First-principles data

## amorphous Si65Al25B10 oxynitride with 50% N
r²SCAN with HSE06's shift results
remark: a learned potential made the glass
computed optical band gap (Tauc): 5.026 eV
index of refraction at 633 nm: 1.800